Fe3Sc2Si (space group P63/mmc) was studied in PBE, where its cell volume equals 169.6 Å³ and its number of formula units Z equals 2. Within LDA, MgSnGe2O4 (space group I4mm) is found to have a cell volume of 236.1 Å³, a number of atoms in the cell of 16 and a volume per atom of 14.76 Å³. Within rev-vdW-DF2, Cr2Se2Te (space group R3m) is found to have a cell volume (hexagonal axes, 15 atoms) of 319.3 Å³. Within HSE06, chalcopyrite BeCN2 (space group I-42d) is found to have a cell volume of 96.32 Å³ and a number of formula units Z of 4. calcium bromide chloride (space group Cmmm) was studied in r2SCAN, where its cell volume equals 372.3 Å³, its number of atoms in the cell equals 12 and its volume per atom equals 31.02 Å³. Within OFR2, ordered Ga0.4Al0.6N (space group I4/mmm) is found to have a cell volume of 175.2 Å³ and a number of atoms in the cell of 20. Within PET-OMAD-S (machine-learned potential), Cu2Pd3Mg (space group P-3m1) is found to have a cell volume (6 atoms) of 81.91 Å³. Within r2SCAN, YBO3 (space group P-1) is found to have a cell volume of 222.6 Å³ and a number of atoms in the cell of 20. Within HSE06, In4RhLa2Ge2 (space group I4/mmm) is found to have a cell volume (18 atoms) of 435.1 Å³. Within r2SCAN, Ti2WAl5 (space group Pmmm) is found to have a cell volume (8 atoms) of 124.0 Å³. AlCo2Ta (space group P4/mmm) was studied in MACE-MPA-0 (machine-learned potential), where its cell volume (Z = 1) equals 51.97 Å³ and its volume per atom equals 12.99 Å³. Within PET-OMat-S (machine-learned potential), MgLiP (space group P4/nmm) is found to have a cell volume of 95.95 Å³, a number of atoms in the cell of 6 and a volume per atom of 15.99 Å³.